| compound | space group | functional | density [g/cm³] | energy above competing phases [meV/atom] | observed |
|---|---|---|---|---|---|
| monoclinic LiVO₃ | C2/c | r2SCAN+U | 3.03 | -2 | density = 3.0005 g/cm³ (monoclinic) |